Simulation summary

With r²SCAN, we obtain for MgTi2O5 [Cmcm] a cell volume V (32 atoms) of 419.2 Å³.